First-principles data

crystal; space group; functional; lowest zone-centre optic mode frequency (negative when imaginary) [cm-1]
L10 FePt; P4/mmm; LDA; 171.6